First-principles data

Calculations on CuGaTeS [Cc] with DFT (r2SCAN) yield an energy above the ground-state hull of 40 meV per atom, a cohesive energy of 3.48 eV/atom, a mass density of 5.38 g/cm^3 and a SOC-corrected formation energy of -0.484 eV/atom.
With DFT (r2SCAN), we obtain for ZrNi$_{4}$Zn intermetallic [F$\bar{4}$3m] a calculated band gap of 0.0 eV.
Calculations on Sb$_{2}$SeS$_{2}$ [C2/m] with r2SCAN+SOC yield a spin splitting ΔE$_{VB}$ of 0.00 meV, a linear-in-k valence-band spin-splitting parameter of 0.00 eV Å, a conduction band spin-splitting energy of 0.00 meV and a CB spin-splitting coefficient α of 0.00 eV Å.
With r2SCAN and HSE06, we obtain for BaCu(SeO3)2 [Pmn21] (remark: signs depend on the cell's orientation) a piezoelectric strain coefficient d$_{15}$ of 3.3 pC/N, a piezoelectric strain coefficient d$_{24}$ of -2.0 pC/N, a piezoelectric strain coefficient d$_{31}$ of 7.0 pC/N, a piezoelectric strain coefficient d$_{32}$ of -6.2 pC/N and a piezoelectric strain coefficient d$_{33}$ of -5.6 pC/N.
With DFT (PBEsol), we obtain for NbV3O10 [P1] (remark: doubtful) a hole effective mass (harmonic mean over directions) of 6.603 m_e.
Calculations on the (100) surface of La2AgGa2 [P4/mbm] (7.1 Å film) with DFT (PBEsol) yield a D(E) averaged from about 0.2 eV below to about 0.2 eV above E$_{F}$ of 1.117 states/eV per atom.
With HSE06+SOC, we obtain for n-type conduction in HfBe$_{5}$ intermetallic [P6/mmm] a thermoelectric power at 600 K and a carrier density of 1e+18 cm⁻³ of 16 μV K⁻¹, a thermoelectric power at 600 K and a carrier density of 1e+19 cm⁻³ of 16 μV K⁻¹, a thermoelectric power at 600 K and a carrier density of 1e+20 cm⁻³ of 16 μV K⁻¹ and a thermoelectric power at 600 K and a carrier density of 1e+21 cm⁻³ of 13 μV K⁻¹.
With hybrid DFT (HSE06), we obtain for LaBi$_{2}$TaO$_{7}$ (lanthanum bismuth tantalum oxide) [Imma] a calculated band gap of 2.9 eV.
Calculations on I4/mmm VNi3(001) on F-43m AlAs(100) with r2SCAN+rVV10 yield a closest atomic contact across the interface of 2.37 angstrom and an interface dipole potential step ΔV of -1.16 eV.
With r2SCAN with HSE06 band edges, we obtain for Cl$_{\mathrm{S}}$ in Y$_{4}$N$_{2}$S$_{3}$ [Pnnm] (Wyckoff position 4g (0.3, 0.8, 0)) (remark: further charges may be stable) a (0/+1) thermodynamic transition level below the conduction band edge of 0.05 eV.
With r2SCAN+rVV10 with HSE06 band edges, we obtain for Mg$_{\mathrm{Sc}}$ in Sc$_{2}$GeSe$_{4}$ [Fd$\bar{3}$m] a (-1/0) thermodynamic transition level above the valence band edge of 0.01 eV and a (-1/0) thermodynamic transition level below the conduction band edge of 1.23 eV.
Calculations on SrCa2Au3 [Cmmm] with DFT (r2SCAN) yield a maximum ρλ over the transport axes of 11.1 ×10⁻¹⁶ Ω m².